crystal & space group & method & remark & θ$_{D}$ from the mean sound velocity [K] & measured \\
\hline
Hf2NbAl & Cmcm & PBEsol & - & 276.7 & - \\
Hf3PO & Cmcm & r2SCAN & - & 357.4 & - \\
rhombohedral ZnCd$_{3}$Te$_{3}$Se & R3m, #160 & PBEsol & - & 178.4 & - \\
LiNbO3 & C2/m & PBEsol & - & 450.9 & LiNbO3 (R3c): Debye temperature = 571 K (from elastic constants, niobium-rich crystal) \\
open-framework Si (Si24) & - & PET-OMAD-S (machine-learned potential) & - & 532.3 & Si (diamond, Fd-3m): Debye temperature = 640 K (300 K) \\
B12SiC & R3m & PET-OMat-S (machine-learned potential) & - & 1202 & - \\
trigonal Mg$_{5}$ZnS$_{2}$Te$_{4}$ & P3m1, #156 & PBEsol & - & 215.9 & - \\
monoclinic Ba$_{2}$AgAuO$_{4}$ & C2/m, #12 & SevenNet-l3i5 (machine-learned potential) & - & 223.9 & - \\
trigonal TiNbMo & P3m1, #156 & PBEsol & - & 318.8 & - \\
monoclinic In$_{3}$B$_{2}$As$_{2}$Sb$_{3}$ & Cm, #8 & PET-OMAD-S (machine-learned potential) & - & 247.9 & - \\
monoclinic FrAg$_{2}$CuTe$_{2}$ & C2/m, #12 & HSE06 & - & 92.73 & - \\
rhombohedral Lu$_{2}$AsBi & R$\bar{3}$m, #166 & PBEsol & - & 229.6 & - \\
orthorhombic CaCd$_{2}$SSe$_{2}$ & Imm2, #44 & HSE06 & - & 176.0 & - \\
rhombohedral RbSbTe$_{2}$ & R3m, #160 & PBEsol & - & 168.2 & - \\
orthorhombic Hg$_{3}$STe$_{2}$ & Cmc2$_{1}$, #36 & Stillinger-Weber (force field) & - & 151.0 & - \\
Zn3Se2Te & P3m1 & PBEsol & - & 250.6 & - \\
orthorhombic TiNb$_{2}$Si$_{6}$ & C222, #21 & PBEsol & - & 707.4 & - \\
tetragonal Yb$_{4}$H$_{4}$BrCl$_{3}$ & I4mm, #107 & HSE06 & - & 180.6 & - \\
NbPd2Al & P4/mmm & PBEsol & - & 396.5 & - \\
HfS2 & Pca21 & PBEsol & - & 322.7 & - \\
orthorhombic SrCoIn & Pnma, #62 & HSE06 & - & 219.6 & - \\
orthorhombic TiMnIrPt & Pmmm, #47 & r2SCAN & doubtful & 364.7 & - \\
BaLuTe2Cl & P4/mmm & r2SCAN & - & 207.6 & - \\
monoclinic CsRb$_{2}$TlCl$_{4}$ & P2/m, #10 & PBEsol & - & 145.2 & - \\